Calculated properties

* perovskite dysprosium chromite, T/K = 300: r2SCAN+U lattice contribution to the thermal conductivity along a within one grain of size 100 nm 5.3 W/mK, lattice thermal conductivity κL of an individual 100 nm crystallite along the b axis 5.1 W/mK, grain-interior phonon thermal conductivity parallel to c at 100 nm grain size 4.9 W/mK
* MnVO4 [Imma]: r2SCAN+U and HSE06 high-frequency dielectric constant 5.66, ionic dielectric constant 31.0, n 2.38, birefringence 0.583, reflectance R (hν < Eg) 0.167, clamped-ion polarisability 9.20 Å³ per formula unit
* ordered W0.75Mo0.25Se2 [P-6m2], p-type carriers: HSE06 + spin-orbit coupling thermoelectric power at 300 K and a carrier density of 1e+18 cm⁻³ 520 μV K⁻¹, thermoelectric power at 300 K and a carrier density of 1e+19 cm⁻³ 327 μV K⁻¹, thermoelectric power at 300 K and a carrier density of 1e+20 cm⁻³ 156 μV K⁻¹, thermoelectric power at 300 K and a carrier density of 1e+21 cm⁻³ 29 μV K⁻¹
* Ca2Mg(CO3)3 (010) [Cc]: DFT-r2SCAN VBM depth below vacuum 6.47 eV
* ScIn(BO3)2 [R-3], F_O, growth conditions giving the lowest defect formation energy: r2SCAN with HSE06 band edges (remark: further charges may be stable) charge-state +1 formation energy (EF at the VB maximum) -2.29 eV
* LaScSe3 [Pnma], at 300 K: r2SCAN+rVV10 median mean free path of heat-carrying phonons 9.0 nm, median vg of heat-carrying phonons 1.9 km/s, median relaxation time of heat-carrying phonons 4.8 ps
* GaCrSe3 [P21/m]: r2SCAN+rVV10 effective electron mass in the b direction 1.2 m_e, electron effective mass at 2° from the a axis 1.3 m_e, electron effective mass in a direction tilted 2 degrees from the perpendicular to the ab plane 18 m_e
* NaLiP2O6 [C2/c]: DFT-r2SCAN mh* (2° from a) 4.4 m_e, hole effective mass at 2 degrees from the direction perpendicular to the ab plane 9.1 m_e, m*h,b 10 m_e
* ZnSnO [R3m]: r2SCAN+rVV10 total magnetic moment per atom 0.00 μ_B/atom
* SrCa2Rh6P6 [Immm]: DFT-r2SCAN ε′(633 nm) 0.05, imaginary relative permittivity (2nk) at 633 nm 13
* luzonite-type In3GaAs4 [P-43m], interstitial H, in the growth that favours it most: r2SCAN+rVV10 with HSE06 band edges formation energy ΔEf with the Fermi level at the center of the bandgap 1.55 eV
* Sr3Al3TaSi2O14 [P321]: DFT-r2SCAN (remark: signs depend on the cell's orientation) r11 Pockels coefficient 0.71 pm/V, r41 Pockels coefficient -0.04 pm/V
* Hf2ZnC (10-10) [P63/mmc], film 8.4 angstroms in thickness: DFT (LDA) (remark: doubtful: it includes the strain energy of another functional's geometry) surface energy σ 2.40 J m⁻²
* glassy Nb0.72Ba0.28O2.08: DFT-r2SCAN (remark: a learned potential made the glass) total dielectric constant (electronic + ionic) 18.1
* KAgCu2Cl4 [I222]: r2SCAN+rVV10 E_above_hull 33 meV per atom, crystal binding energy relative to isolated atoms 3.23 eV/atom, ρ_calc 3.70 g/cc
* Sc2CrFe3 [P63/mmc]: DFT-r2SCAN average QTAIM atomic volume of Sc 11.2 Å³, average QTAIM atomic volume of Cr 15.9 Å³, average QTAIM atomic volume of Fe 17.3 Å³